Simulation summary

Crystal, Symmetry, Case, Method, Remark, Result
Hf2CuGa3, R-3m, -, r2SCAN meta-GGA, -, calculated band-gap energy (incl. SOC) 0.00 eV
Sc4Co4Ge7 (scandium cobalt germanide), I4/mmm, -, r2SCAN meta-GGA, -, mean Bader basin volume V_Bader of Sc 11.0 Å^3; mean Bader basin volume V_Bader of Co 12.5 Å^3; mean Bader basin volume V_Bader of Ge 18.9 Å^3
Pt3Sb, I4/mmm, -, r2SCAN meta-GGA, -, colour parameter L* 84; color coordinate a* -3; color parameter b* 1; C*ab 3
CaNiPuS3 (calcium nickel plutonium sulfide), Cmcm, -, r2SCAN meta-GGA, -, cell volume per atom 20.4 A^3/atom
LiFe2Ir4Ga, I41/amd, -, r2SCAN meta-GGA, -, maximum local magnetic moment 3.35 Bohr magnetons; magnetic polarization J 0.93 T; absolute value of the spin polarization at EF 55 %; E(lowest non-FM order) − E(FM) 126 meV per magnetic atom
Mg-Ag-Ga-Al compound Mg3Ag2Ga4Al2, P-3m1, -, r2SCAN meta-GGA, -, 11 component of the elastic stiffness tensor in Voigt notation 124 GPa; 12 component of the elastic stiffness tensor in Voigt notation 68.1 GPa; 13 component of the elastic stiffness tensor in Voigt notation 30.3 GPa; 33 component of the elastic stiffness tensor in Voigt notation 121 GPa; 44 component of the elastic stiffness tensor in Voigt notation 24.7 GPa; 14 component of the elastic stiffness tensor in Voigt notation 2.9 GPa
BrN3Pb, Pnma, -, r2SCAN meta-GGA, -, calculated VBM–CBM gap 2.99 eV
"Al0.0625Ga0.9375As/In0.3125Ga0.6875P heterojunction, coherently strained to (001)-oriented In0.4375Ga0.5625P", -, -, HSE06 + spin-orbit coupling, -, conduction band offset (In0.3125Ga0.6875P relative to Al0.0625Ga0.9375As) 0.214 eV; valence band offset (Al0.0625Ga0.9375As relative to In0.3125Ga0.6875P) 0.400 eV; calculated Eg(Al0.0625Ga0.9375As) 1.39 eV; calculated Eg(In0.3125Ga0.6875P) 2.01 eV
Mn-Pd-Au compound Mn4Pd5Au, C2/m, -, r2SCAN meta-GGA, -, ρλ figure of merit along the worst transport axis 42.9 ×10⁻¹⁶ Ω m²
amorphous La2Si2O7, -, "vanadium replacing La, mean over sites, Fermi level at the valence band's top, against bcc V and double hcp La", r2SCAN meta-GGA, the same calculation in HSE06 failed its lab check; a learned potential made the glass, E_f (q = +2) 1.27 eV; E_f (q = +1) 2.49 eV; E_f (q = 0) 4.63 eV; E_f (q = -1) 7.85 eV
Bi2SnSe4, R-3m, -, r²SCAN+rVV10, -, exfoliation energy 18.8 meV/Å^2; per-atom exfoliation energy 40 meV per atom; single-layer ionization energy (IE) 5.76 eV
AgO6SbTe, P-31c, -, r2SCAN meta-GGA, -, rms vibrational amplitude of silver along a single axis at T = 0 K 0.048 angstrom; rms vibrational amplitude of antimony along a single axis at T = 0 K 0.033 angstrom; rms vibrational amplitude of tellurium along a single axis at T = 0 K 0.032 angstrom; rms vibrational amplitude of oxygen along a single axis at T = 0 K 0.056 angstrom